Formula	Symmetry	Case	Functional	Strain normal to the (001) plane [%]
Ti4Fe	I4/m	+0.8% biaxial strain in the (001) plane	DFT-r2SCAN	-0.515